## Al2GaSb3 (space group Cc)
r2SCAN + spin-orbit coupling results
remark: The undoped crystal's own electrons and holes change the coefficient by 10 μV/K or more up to 10¹⁸ per cm³ at 900 K, and the second set's often at heavier doping and lower temperature too. Those values hang on the gap, and on giving electrons and holes the same relaxation time. r2SCAN usually makes a gap too narrow. HSE06 gives these bands a gap of 1.35 eV
S_undoped(600 K): -172 μV/K
S_undoped(900 K): -121 μV/K

## CaPb3Te4 (space group Cmmm)
BEEF-vdW results
remark: doubtful
directional harmonic mean hole mass ⟨1/mh*⟩⁻¹: 0.159 mₑ

## interface between Cu(111) and Al2O3(0001) (corundum structure)
r2SCAN+rVV10 with HSE06 band edges results
n-type barrier height: 5.09 eV
experiment: Cu on Al2O3 (amorphous): Schottky barrier for electrons 3.6 eV (ALD film on (100) Si, not crystallized, internal photoemission)

## CrMo4Ta3 (space group P4/mmm)
r²SCAN results
Im ε_inter at ħω = 3 eV: 19
Im ε_inter at ħω = 5 eV: 16

## SrCu2O4 (space group I41/a), at 600 K
r²SCAN results
frequency at 50% cumulative lattice thermal conductivity for 100 nm grains: 77 cm⁻¹
frequency at 90% cumulative lattice thermal conductivity for 100 nm grains: 181 cm⁻¹

## BLaS3 (space group C2/m)
r²SCAN results
lowest zone-centre optic mode frequency (negative when imaginary): 72.12 cm⁻¹
relative permittivity εr (electronic contribution, averaged over directions): 6.825
static refractive index n(0) averaged over directions: 2.612

## Rh2TiSb (space group I4/mmm)
r²SCAN results
volume-normalized absorption cross section of a small nanosphere in water (400–700 nm): 9.2 μm²/μm³
volume-normalized absorption cross section of a small nanosphere in water (700–1350 nm): 4.2 μm²/μm³

## AlHf6P2 (space group P4/ncc)
r2SCAN+rVV10 results
formation energy from the elements: -0.91 eV per atom

## calcium cyanamide (space group R-3m)
DD-r2SCANH results
excess of the smallest direct bandgap over the fundamental bandgap at the DD-r2SCANH level: 0.79 eV

## Cu2CdSiSeS3 (space group Cm)
r²SCAN results
formation energy from the elements: -0.59 eV per atom

## SmBiAl2Mo2O12 (space group P21)
r2SCAN+U results
incompressibility: 163 GPa

## Y3BiO3 (space group C2/m)
r2SCAN + spin-orbit coupling results
remark: The undoped crystal's own electrons and holes change the coefficient by 10 μV/K or more up to 10¹⁹ per cm³ at 600 K and up to 10¹⁹ at 900 K, and the second set's often at heavier doping and lower temperature too. Those values hang on the gap, and on giving electrons and holes the same relaxation time. r2SCAN usually makes a gap too narrow. HSE06 gives these bands a gap of 0.70 eV
S_undoped(300 K): 626 μV/K
S_undoped(600 K): 374 μV/K
S_undoped(900 K): 283 μV/K

## Hf2Pd9Sb (space group P4/mmm)
r²SCAN results
calculated band gap: 0.00 eV

## m-zirconia, V(Zr) center
PBE0 results
remark: the host may rearrange around v_Zr(-1); v_Zr can rearrange into a lower defect
metastable E(-/2-) - E_VBM: 2.45 eV

## IrTe4V (space group Cm)
r2SCAN+rVV10 results
elastic constant C11: 49.8 GPa
elastic constant C12: 30.9 GPa
elastic constant C13: 22.9 GPa
elastic constant C22: 112 GPa
elastic constant C23: 25.3 GPa
elastic constant C33: 102 GPa

## Sc3CrRu4 (space group P4/mmm)
r²SCAN results
average atomic basin volume of scandium from Bader analysis: 9.8 Å^3
average atomic basin volume of chromium from Bader analysis: 10.6 Å^3
average atomic basin volume of ruthenium from Bader analysis: 20.9 Å^3

## O9P3Tl (space group Cc)
r2SCAN shifted to the HSE06 gap results
E_onset (direct absorption, α = 1/μm): 4.99 eV
calculated absorption onset relative to the band gap: 0.19 eV
E_onset (direct absorption, α = 10/μm): 5.44 eV
α_direct at λ = 589 nm: 0.00 per μm
η_max of an ideal 0.5 μm thick solar cell (direct transitions only): 0.0 %

## MnS14Si2Y6 (space group P3)
r²SCAN results
Pugh's ductility index (B/G): 2.01
longitudinal wave speed cL: 5.62 km/s
S-wave velocity VS: 3.07 km/s
average speed of sound: 3.43 km/s
Debye temperature: 371 K
minimum lattice contribution to the thermal conductivity: 0.87 W/m·K

## BiK2Mg4Rb2Sb3 (space group I4mm)
PBEsol0 results
calculated band gap: 2.14 eV

## Ba2CeO6Sn (space group Fm-3m)
r2SCAN + spin-orbit coupling results
valence-band ΔSO: 0.017 eV
spin-orbit-induced spin splitting in the valence band: 0.00 meV
valence-band spin-splitting coefficient α: 0.00 eV Å
conduction-band spin splitting: 0.00 meV
conduction-band spin-splitting coefficient α: 0.00 eV Å

## quartz-type BPO4 (space group P3121)
r2SCAN+rVV10 results
formation energy from the elements: -2.50 eV per atom

## a-AlNbO4 on 1L WS2
dielectric-dependent PBE0 results
remark: a learned potential made the glass; this method failed its lab check
calculated insulator band gap: 5.868 eV

## bcc Mo(110)/cubic La2Hf2O7(110) interface
r2SCAN+rVV10 results
shortest nearest-neighbour distance across the interface: 2.04 angstrom
interface dipole potential: 1.85 eV

## CuLaO3 (space group Pnma)
r²SCAN results
average partial charge on lanthanum by Bader partitioning: 2.17 e
average partial charge on copper by Bader partitioning: 1.41 e
average partial charge on oxygen by Bader partitioning: -1.19 e

## O7Sc2V2 (space group Fd-3m)
r2SCAN+U results
elastic constant C11: 417 GPa
elastic constant C12: 126 GPa
elastic constant C44: 80.0 GPa

## Se4TeZr (space group C2/m)
r²SCAN results
band gap Eg neglecting spin-orbit coupling (r2SCAN): 0.73 eV

## Fe3GeZr2 (space group P63/mmc)
r²SCAN results
root-mean-square displacement of zirconium along the c axis at 298 K: 0.067 angstrom
square root of the mean-square displacement (MSD) of Zr along an axis normal to c at 298 K: 0.066 angstrom
root-mean-square displacement of iron along the c axis at 298 K: 0.064 angstrom
square root of the mean-square displacement (MSD) of Fe along an axis normal to c at 298 K: 0.064 angstrom
root-mean-square displacement of germanium along the c axis at 298 K: 0.064 angstrom
square root of the mean-square displacement (MSD) of Ge along an axis normal to c at 298 K: 0.067 angstrom

## SrScPt2In (space group I-4m2)
r²SCAN results
real relative permittivity (n² − k²) at 633 nm: 1.4
ε2 at 633 nm: 14

## Ca2Au3Zn5 (space group P-4m2)
r²SCAN results
real relative permittivity (n² − k²) at 633 nm: -16
ε2 at 633 nm: 16

## PrMgTl (space group P-62m)
r²SCAN results
volumetric mass density: 7.42 g cm⁻³
formation energy with respect to competing phases: -66 meV atom⁻¹
density of states at the Fermi energy: 0.11 per eV per atom

## ordered AgInTe1.5Se0.5 (space group C2), calculated at 300 K
r2SCAN+rVV10 results
lattice thermal conductivity κL in the a direction: 1.1 W/m·K
κph ∥ b: 1.0 W/m·K
lattice thermal conductivity along the c axis: 1.1 W/m·K

## AsCa2Pt3 (space group R-3m)
r²SCAN results
DOS at EF with SOC: 0.37 per eV per atom